Computed values

At the PW91 level, hcp Li (space group P63/mmc) shows a unit cell volume of 40.54 Å³ and a number of atoms in the cell of 2.
According to SCAN, VPtGa (space group F-43m) has a unit cell volume of 195.2 Å³, a number of atoms in the cell of 12 and a volume per atom of 16.26 Å³.
At the GGA-PBEsol level, TaW4Mo (space group P-3m1) shows a unit cell volume (Z = 1) of 95.29 Å³ and a volume per atom of 15.88 Å³.
According to r²SCAN, TiPdP (space group P-62m) has a unit cell volume (Z = 3) of 129.6 Å³.
According to WC, zinc-blende FeN (space group F-43m) has a unit cell volume of 73.83 Å³ and a number of formula units Z of 4.
According to PET-OMat-S (machine-learned potential), Ni2AgSn4 (space group R-3m) has a unit cell volume (hexagonal axes) of 430.8 Å³ and a number of formula units Z of 3.
At the r2SCAN+rVV10 level, LuOCl (space group R-3m) shows a unit cell volume (hexagonal axes) of 328.9 Å³, a number of formula units Z of 6 and a volume per atom of 18.27 Å³.
At the LAK level, WRuSiGe3 (space group Amm2) shows a unit cell volume (12 atoms) of 179.1 Å³.
At the r²SCAN level, Ge3(PO4)F3 (space group P1) shows a unit cell volume (Z = 1) of 180.0 Å³ and a volume per atom of 16.36 Å³.
According to GGA-PBEsol, Cs4HgP2 (space group R-3m) has a unit cell volume (hexagonal axes) of 906.9 Å³ and a number of atoms in the cell of 21.
At the GGA-PBEsol level, BeCdSe2 (space group Pmn21) shows a unit cell volume (8 atoms) of 174.0 Å³.
At the r²SCAN level, La3AlO6 (space group Cmc21) shows a unit cell volume of 622.0 Å³, a number of formula units Z of 4 and a volume per atom of 15.55 Å³.